Crystal	Symmetry	Method	Result
GaIn7Sb8	F-43m, #216	HSE06+D3	volume of the unit cell 2090 Å³; number of atoms in the cell 64; volume per atom 32.65 Å³
In3TlAs4	P3m1, #156	SevenNet-0 (machine-learned potential)	volume of the unit cell 243.6 Å³; number of formula units Z 1
Al3Rh8Mg4Si	Pm-3m, #221	r2SCAN	volume of the unit cell 217.7 Å³; number of formula units Z 1
Bi2AlPbLi	Pmmm, #47	PBEsol	volume of the unit cell (Z = 1) 161.7 Å³; volume per atom 32.34 Å³
CrB-type CoY	-	PBEsol	volume of the unit cell 157.2 Å³; number of atoms in the cell 8; volume per atom 19.65 Å³
Ga4N3P	P-6m2, #187	PBE+D3(BJ)	volume of the unit cell 140.6 Å³; number of atoms in the cell 8
CH6BF4N3	R3m	PBEsol+D3(BJ)	volume of the unit cell (hexagonal axes) 377.8 Å³; number of formula units Z 3
HfZnO3	R-3, #148	r²SCAN+D3(BJ)-ATM	volume of the unit cell (hexagonal axes) 343.8 Å³; number of atoms in the cell 30
Bi2LuO4Cl	P4/mmm, #123	r2SCAN	volume of the unit cell 131.3 Å³; number of formula units Z 1
Au3Pt2Ba	P6/mmm, #191	r2SCAN	volume of the unit cell 126.0 Å³; number of atoms in the cell 6
CuCl	Pa-3	r²SCAN+rVV10	volume of the unit cell (16 atoms) 271.0 Å³
L12 Rh3Ti	-	r²SCAN+D4	volume of the unit cell (Z = 1) 55.28 Å³
HfZr2O6	P-3m1	PBEsol	volume of the unit cell (Z = 1) 96.67 Å³
Sn6PtPdSr2	Amm2, #38	PBEsol	volume of the unit cell 514.9 Å³; number of formula units Z 2
rock-salt HfC	Fm-3m	PBEsol	volume of the unit cell (Z = 4) 97.77 Å³
perovskite CuKF3	I4/mcm, #140	r²SCAN+rVV10	volume of the unit cell 260.2 Å³; number of atoms in the cell 20
Hf2SrBaO6	Fm-3m, #225	PET-OMat-S+D3(BJ) (machine-learned potential)	volume of the unit cell (40 atoms) 571.1 Å³
HfScSbO6	P312, #149	r2SCAN	volume of the unit cell 109.1 Å³; number of atoms in the cell 9
Au3Ni12Co	P4/mmm, #123	PBEsol	volume of the unit cell 186.4 Å³; number of atoms in the cell 16
Ti2InC	P63/mmc	WC	volume of the unit cell (8 atoms) 118.7 Å³
RuSc2P	Amm2, #38	BEEF-vdW	volume of the unit cell 141.3 Å³; number of atoms in the cell 8
Pd4Zr3Hf	Pm, #6	r2SCAN	volume of the unit cell 151.0 Å³; number of formula units Z 1
Lu2NbO6H	P21/c, #14	r2SCAN	volume of the unit cell 458.8 Å³; number of formula units Z 4
Zn2Hg3CdS6	P3m1, #156	Stillinger-Weber (force field)	volume of the unit cell (12 atoms) 277.9 Å³